Simulation summary

luzonite (Cu3AsS4), temperature: 300 by r2SCAN+rVV10 => four-phonon contribution to the total scattering rate of heat-carrying phonons at 300 K (BTE, r2SCAN) 14.4 %, phonon mean free path at 50% cumulative lattice thermal conductivity at 300 K (BTE, r2SCAN) 84.0 nm